First-principles data

TaCoCuAl (Pmm2) was studied in PET-OMat-S (machine-learned potential), where its minimum optical phonon frequency ω_min at the Γ point (imaginary modes negative) equals 86.42 1/cm.